Calculated properties

Q: What does the Bethe-Salpeter equation (on r2SCAN's bands) give for Cs$_{4}$Cd$_{6}$S$_{9}$ [P1]?
A: The energy offset ΔE of the lowest optically bright exciton from the lowest singlet state is 372 meV, the energy spacing from the lowest singlet exciton (S$_{1}$) to the first nondark one is 0.000 meV and the singlet–triplet exchange splitting of the lowest exciton is 691.6 meV.